| compound | space group | functional | unit cell volume [Å³] | number of atoms in the cell |
|---|---|---|---|---|
| lithium tetrafluoroborate (LiBF₄) | Cmcm, No. 63 | PBE0 | 256.1 | 24 |